Task: estimate the r²SCAN result for orthorhombic La$_{2}$LiMgRh$_{2}$Si$_{4}$ (C222).
Answer: average distance from Li to its 4 nearest neighbors 2.462 Å